Within DFT (r2SCAN), MgPt7In2P2 (space group I4/mmm) is found to have an ε′(633 nm) of -5.8 and an ε_2 at 633 nm of 27. Ta2Pd9Ga (space group P4/mmm) was studied in DFT (r2SCAN), where its ε′(633 nm) equals 11 and its ε_2 at 633 nm equals 39. Cu3HfS4 (space group Amm2) was studied in DFT (r2SCAN), where its ε′(633 nm) equals 9.5 and its ε_2 at 633 nm equals 2.6. CuGa5O8 (space group F-43m) was studied in DFT (r2SCAN), where its ε′(633 nm) equals 3.5 and its ε_2 at 633 nm equals 0.20.